Calculated properties

r2SCAN+rVV10 predicts that C12H9Cl4NO2 (space group P-1) has a unit cell volume of 635.6 Å³ and a number of formula units Z of 2.
vdW-DF-C09 predicts that CdZnTe₂ (space group No. 115) has a volume of the unit cell (4 atoms) of 126.8 Å³.
PBE+U gives MgFe₂Cr₃O₈ (space group No. 166) a cell volume V (hexagonal axes, 42 atoms) of 452.3 Å³.
r2SCAN+U predicts that NiTeO4 (space group I41md) has a unit-cell volume (24 atoms) of 262.6 Å³ and a volume per atom of 10.94 Å³.
DFT (LDA) predicts that Ga2Al4N3As3 (space group Cm) has a conventional cell volume (24 atoms) of 375.7 Å³.
DFT-PBE predicts that CsKSrSn₄ (space group No. 160) has a cell volume V (hexagonal axes, 21 atoms) of 816.7 Å³ and a volume per atom of 38.89 Å³.
DFT-HSE06 predicts that AgHg₂InSe₂S₂ (space group No. 42) has a unit-cell volume (Z = 4) of 867.0 Å³.
DFT-r2SCAN predicts that In₂Sn₄Bi (space group No. 65) has a unit cell volume of 398.4 Å³ and a number of formula units Z of 2.
PBE+D3(BJ) predicts that Sn5SSe5Te4 (space group P3m1) has a volume of the unit cell of 403.9 Å³, a number of formula units Z of 1 and a volume per atom of 26.93 Å³.
DFT-PBE predicts that half-Heusler VRuSb has a unit cell volume (Z = 4) of 220.0 Å³.
r2SCAN+rVV10 gives Sb₂SeS₂ (space group No. 62) a unit cell volume of 508.6 Å³ and a number of formula units Z of 4.
DFT-r2SCAN gives Nb₄As₃ (space group No. 63) a volume of the unit cell (Z = 8) of 980.6 Å³.
DFT-r2SCAN gives Ti5S8 (space group C2/m) a cell volume of 471.6 Å³, a number of atoms in the cell of 26 and a volume per atom of 18.14 Å³.
DFT (LDA) predicts that CdSnGe₂O₄ (space group No. 8) has a unit cell volume of 218.2 Å³ and a number of formula units Z of 2.
DFT-HSE06 gives Sc₄PtNi₂Ga (space group No. 166) a cell volume (hexagonal axes, 24 atoms) of 410.1 Å³.
DFT-PBEsol predicts that Bi₂TaNb₃Ge₄Sb₂ (space group No. 107) has a volume of the unit cell (24 atoms) of 462.8 Å³.
r2SCAN+rVV10 gives α-SnS (space group No. 62) a conventional cell volume (Z = 4) of 197.0 Å³ and a volume per atom of 24.63 Å³.
DFT-r2SCAN gives In₃GaP₂As₂ (space group No. 35) a unit cell volume of 409.4 Å³, a number of atoms in the cell of 16 and a volume per atom of 25.59 Å³.
r2SCAN+D3 predicts that NaMgF₃ (space group No. 62) has a unit cell volume of 219.0 Å³ and a number of atoms in the cell of 20.
mBEEF predicts that NaLiNb₂S₄ (space group No. 164) has a volume of the conventional unit cell of 133.0 Å³ and a number of atoms in the cell of 8.
DFT-r2SCAN predicts that EuMgCdTl (space group F-43m) has a unit cell volume (16 atoms) of 410.9 Å³.
DFT-HSE06 gives La₂Ti₂GeO₉ (space group No. 12) a volume of the conventional unit cell of 715.7 Å³ and a number of formula units Z of 4.
SCAN+rVV10 gives TeP₂O₆F₂ (space group No. 147) a unit cell volume of 152.2 Å³ and a number of formula units Z of 1.
r2SCAN+rVV10 predicts that TiCoZnSb2 (space group Pm) has a unit cell volume (80 atoms) of 1598 Å³.